Cs$_2$Pd$_3$Hg$_5$ (R$\bar{3}$m, rhombohedral), spin-restricted; r2SCAN; density: 9.02 g/cm³; cohesive energy: 1.88 eV/atom; states at Fermi level: 0.23 per eV per atom